First-principles data

We ran r2SCAN+D4 on rhombohedral HfBr [R3̄m, No. 166] and found that its formation energy per atom is -1.1 eV/atom.